Computed values

Within r2SCAN+rVV10 with HSE06 band edges, Fe on W's site in 2H-WSe2 [P63/mmc] is found to have a zero phonon line (hole capture at charge -1) of 0.81 eV, a relaxation energy (hole capture at charge -1) of 0.02 eV, an emission peak if radiative (hole capture at charge -1) of 0.79 eV and an emission width at 300 K (hole capture at charge -1) of 0.07 eV.
Within r2SCAN with HSE06 band edges, Mg on In's site in Sr2InTaO6 [P21/c] is found to have a zero phonon line (electron capture at charge 0) of 4.89 eV, a relaxation energy (electron capture at charge 0) of 1.25 eV, a mean phonon energy (electron capture at charge 0) of 50 meV, a lower bound on the Huang Rhys factor (electron capture at charge 0) of 25.0, a classical barrier to nonradiative capture (electron capture at charge 0) of 2.65 eV and an emission peak if radiative (electron capture at charge 0) of 3.64 eV.
Within DD-RSH-CAM, K at the Mo position in molybdenite (molybdenum disulphide) [P63/mmc] is found to have a zero phonon line (electron capture at charge -1) of 0.79 eV, a relaxation energy (electron capture at charge -1) of 0.18 eV, a mean phonon energy (electron capture at charge -1) of 22 meV, a lower bound on the Huang Rhys factor (electron capture at charge -1) of 7.9, a classical barrier to nonradiative capture (electron capture at charge -1) of 0.53 eV and an emission peak if radiative (electron capture at charge -1) of 0.61 eV.
Interstitial N in YWN3 [C2/c] was studied in r2SCAN with HSE06 band edges (remark: further charges may be stable), where its zero phonon line (hole capture at charge -1) equals 1.82 eV, its relaxation energy (hole capture at charge -1) equals 0.82 eV, its mean phonon energy (hole capture at charge -1) equals 62 meV, its lower bound on the Huang Rhys factor (hole capture at charge -1) equals 13.3, its classical barrier to nonradiative capture (hole capture at charge -1) equals 0.30 eV and its emission peak if radiative (hole capture at charge -1) equals 1.00 eV.
Si at the vanadium position in V3LaO9 [P21/m] (on the 2e position, fractional coordinates 0.74, 0.25, 0.35) was studied in r2SCAN with HSE06 band edges, where its zero phonon line (electron capture at charge 0) equals 2.80 eV, its relaxation energy (electron capture at charge 0) equals 1.13 eV, its mean phonon energy (electron capture at charge 0) equals 72 meV, its lower bound on the Huang Rhys factor (electron capture at charge 0) equals 15.6, its classical barrier to nonradiative capture (electron capture at charge 0) equals 0.61 eV and its emission peak if radiative (electron capture at charge 0) equals 1.67 eV.
Within r2SCAN+rVV10 with HSE06 band edges, N at the Se position in SnCuLa3Se7 [P63] (on the 2b lattice site, (x, y, z) = (1/3, 2/3, 0.19)) (remark: further charges may be stable) is found to have a zero phonon line (electron capture at charge 0) of 1.60 eV, a relaxation energy (electron capture at charge 0) of 0.30 eV, a mean phonon energy (electron capture at charge 0) of 17 meV, a lower bound on the Huang Rhys factor (electron capture at charge 0) of 18.0, a classical barrier to nonradiative capture (electron capture at charge 0) of 1.38 eV and an emission peak if radiative (electron capture at charge 0) of 1.30 eV.
Within r2SCAN+rVV10 with HSE06 band edges, F at the Se position in SiSeS [Cmmm] is found to have a zero phonon line (electron capture at charge +1) of 1.89 eV, a relaxation energy (electron capture at charge +1) of 0.76 eV, a mean phonon energy (electron capture at charge +1) of 28 meV, a lower bound on the Huang Rhys factor (electron capture at charge +1) of 27.2, a classical barrier to nonradiative capture (electron capture at charge +1) of 0.42 eV and an emission peak if radiative (electron capture at charge +1) of 1.13 eV.
Within r2SCAN+rVV10 with HSE06 band edges, F at the Te position in InAgGeTe4 [I-4] is found to have a zero phonon line (hole capture at charge 0) of 0.68 eV, a relaxation energy (hole capture at charge 0) of 0.41 eV, a mean phonon energy (hole capture at charge 0) of 13 meV, a lower bound on the Huang Rhys factor (hole capture at charge 0) of 31.2 and a classical barrier to nonradiative capture (hole capture at charge 0) of 0.05 eV.
Within r2SCAN with HSE06 band edges, a vacant Al site in AlGaZnO4 [Imma] is found to have a zero phonon line (electron capture at charge -2) of 2.29 eV, a relaxation energy (electron capture at charge -2) of 1.08 eV, a mean phonon energy (electron capture at charge -2) of 62 meV, a lower bound on the Huang Rhys factor (electron capture at charge -2) of 17.3, a classical barrier to nonradiative capture (electron capture at charge -2) of 0.34 eV and an emission peak if radiative (electron capture at charge -2) of 1.22 eV.
Within r2SCAN with HSE06 band edges, a vacant Se site in Tb3ONSe2 [C2/m] (site multiplicity 4, Wyckoff letter i, coordinates 0.37, 0, 0.53) (remark: further charges may be stable) is found to have a zero phonon line (hole capture at charge +1) of 1.58 eV, a relaxation energy (hole capture at charge +1) of 0.65 eV, a mean phonon energy (hole capture at charge +1) of 20 meV and an emission peak if radiative (hole capture at charge +1) of 0.94 eV.
Within r2SCAN with HSE06 band edges, C at the O position in Sc6TeO12 [R-3] (at (0.03, 0.19, 0.88), Wyckoff 18f) is found to have a zero phonon line (electron capture at charge +2) of 2.80 eV, a relaxation energy (electron capture at charge +2) of 1.31 eV, a mean phonon energy (electron capture at charge +2) of 95 meV, a lower bound on the Huang Rhys factor (electron capture at charge +2) of 13.9 and an emission peak if radiative (electron capture at charge +2) of 1.49 eV.
Interstitial H in 2H-molybdenum sulfide selenide was studied in r2SCAN+rVV10 with HSE06 band edges, where its zero phonon line (hole capture at charge 0) equals 0.95 eV, its relaxation energy (hole capture at charge 0) equals 0.11 eV, its mean phonon energy (hole capture at charge 0) equals 32 meV, its lower bound on the Huang Rhys factor (hole capture at charge 0) equals 3.6, its classical barrier to nonradiative capture (hole capture at charge 0) equals 1.53 eV and its emission peak if radiative (hole capture at charge 0) equals 0.84 eV.
Within HSE06, F on O's site in ZrMo2O8 [C2/m] (site 4i at 0.39 0 0.63) (remark: further charges may be stable) is found to have a zero phonon line (hole capture at charge 0) of 3.56 eV, a relaxation energy (hole capture at charge 0) of 1.28 eV, a mean phonon energy (hole capture at charge 0) of 88 meV, a lower bound on the Huang Rhys factor (hole capture at charge 0) of 14.4, a classical barrier to nonradiative capture (hole capture at charge 0) of 1.02 eV and an emission peak if radiative (hole capture at charge 0) of 2.29 eV.
Er at the Al position in aluminum nitride was studied in r2SCAN with HSE06 band edges, where its zero phonon line (electron capture at charge +1) equals 5.16 eV, its relaxation energy (electron capture at charge +1) equals 0.63 eV, its mean phonon energy (electron capture at charge +1) equals 72 meV, its lower bound on the Huang Rhys factor (electron capture at charge +1) equals 8.7, its classical barrier to nonradiative capture (electron capture at charge +1) equals 8.17 eV and its emission peak if radiative (electron capture at charge +1) equals 4.53 eV.
Within r2SCAN+rVV10 with HSE06 band edges, N at the O position in TaOI2 [C2/m] is found to have a zero phonon line (electron capture at charge 0) of 1.09 eV, a relaxation energy (electron capture at charge 0) of 0.44 eV, a mean phonon energy (electron capture at charge 0) of 42 meV, a lower bound on the Huang Rhys factor (electron capture at charge 0) of 10.4, a classical barrier to nonradiative capture (electron capture at charge 0) of 0.24 eV and an emission peak if radiative (electron capture at charge 0) of 0.65 eV.
Within r2SCAN with HSE06 band edges, interstitial Te in scandium tellurate [P42/mnm] (remark: further charges may be stable) is found to have a zero phonon line (hole capture at charge +3) of 2.40 eV, a relaxation energy (hole capture at charge +3) of 1.41 eV, a mean phonon energy (hole capture at charge +3) of 52 meV, a lower bound on the Huang Rhys factor (hole capture at charge +3) of 27.1, a classical barrier to nonradiative capture (hole capture at charge +3) of 0.18 eV and an emission peak if radiative (hole capture at charge +3) of 1.00 eV.
Sn on As's site in alpha-As2Te3 [C2/m] (site 4i at 0.29 0 0.86) was studied in r2SCAN+rVV10 with HSE06 band edges, where its zero phonon line (hole capture at charge -1) equals 0.46 eV, its relaxation energy (hole capture at charge -1) equals 0.09 eV, its emission peak if radiative (hole capture at charge -1) equals 0.37 eV and its emission width at 300 K (hole capture at charge -1) equals 0.16 eV.
Within r2SCAN+rVV10 with HSE06 band edges, Te on I's site in ThNI [P4/nmm] is found to have a zero phonon line (electron capture at charge 0) of 2.62 eV, a relaxation energy (electron capture at charge 0) of 0.41 eV, a mean phonon energy (electron capture at charge 0) of 43 meV, a lower bound on the Huang Rhys factor (electron capture at charge 0) of 9.5, a classical barrier to nonradiative capture (electron capture at charge 0) of 3.02 eV and an emission peak if radiative (electron capture at charge 0) of 2.21 eV.
Within r2SCAN+rVV10 with HSE06 band edges, Pr vacancy in PrOBr [P4/nmm] is found to have a zero phonon line (electron capture at charge -2) of 3.69 eV, a relaxation energy (electron capture at charge -2) of 1.05 eV, a mean phonon energy (electron capture at charge -2) of 30 meV, a lower bound on the Huang Rhys factor (electron capture at charge -2) of 35.4, a classical barrier to nonradiative capture (electron capture at charge -2) of 1.67 eV and an emission peak if radiative (electron capture at charge -2) of 2.64 eV.
Within r2SCAN+rVV10 with HSE06 band edges, a vacant In site in In2Ba4Te2Se5 [P4/mbm] is found to have a zero phonon line (electron capture at charge -2) of 1.12 eV, a relaxation energy (electron capture at charge -2) of 0.61 eV, a mean phonon energy (electron capture at charge -2) of 16 meV, a lower bound on the Huang Rhys factor (electron capture at charge -2) of 38.5, a classical barrier to nonradiative capture (electron capture at charge -2) of 0.11 eV and an emission peak if radiative (electron capture at charge -2) of 0.51 eV.
Within r2SCAN with HSE06 band edges, Li at the Mg position in magnesium metaphosphate [C2/c] (4c (0.25, 0.25, 0)) (remark: further charges may be stable) is found to have a zero phonon line (electron capture at charge 0) of 5.69 eV, a relaxation energy (electron capture at charge 0) of 1.53 eV, a mean phonon energy (electron capture at charge 0) of 104 meV, a lower bound on the Huang Rhys factor (electron capture at charge 0) of 14.6, a classical barrier to nonradiative capture (electron capture at charge 0) of 2.83 eV and an emission peak if radiative (electron capture at charge 0) of 4.16 eV.
Mg at the Tl position in TlLi5O4 [P42/nmc] was studied in r2SCAN with HSE06 band edges, where its zero phonon line (electron capture at charge 0) equals 2.10 eV, its relaxation energy (electron capture at charge 0) equals 1.10 eV, its mean phonon energy (electron capture at charge 0) equals 57 meV, its lower bound on the Huang Rhys factor (electron capture at charge 0) equals 19.4, its classical barrier to nonradiative capture (electron capture at charge 0) equals 0.23 eV and its emission peak if radiative (electron capture at charge 0) equals 1.00 eV.
Eu at the Na position in PbNa2I4 [Cmmm] was studied in r2SCAN+rVV10 with HSE06 band edges, where its zero phonon line (hole capture at charge -1) equals 2.77 eV, its relaxation energy (hole capture at charge -1) equals 0.65 eV, its mean phonon energy (hole capture at charge -1) equals 9 meV, its lower bound on the Huang Rhys factor (hole capture at charge -1) equals 74.7, its classical barrier to nonradiative capture (hole capture at charge -1) equals 1.75 eV and its emission peak if radiative (hole capture at charge -1) equals 2.13 eV.
Within r2SCAN with HSE06 band edges, S at the N position in strontium cyanate [R3c] (at (0.02, 0.12, 0.64) on the 18b Wyckoff position) is found to have a zero phonon line (hole capture at charge 0) of 3.70 eV, a relaxation energy (hole capture at charge 0) of 0.80 eV, a mean phonon energy (hole capture at charge 0) of 103 meV, an emission peak if radiative (hole capture at charge 0) of 2.90 eV and an emission width at 300 K (hole capture at charge 0) of 0.69 eV.